compound & symmetry & theory & mean net atomic charge of Cs from Bader analysis [e] & mean net atomic charge of Au from Bader analysis [e] & mean net atomic charge of Sn from Bader analysis [e] \\
\hline
orthorhombic Cs$_3$AuSn$_4$ & Pmmn & r2SCAN meta-GGA & 0.74 & -0.85 & -0.34 \\